Crystal & Space group & Functional & Unit-cell volume [Å³] & Number of formula units Z \\
\hline
Ir4GeSi3 & Pm & PBEsol & 115.1 & 1 \\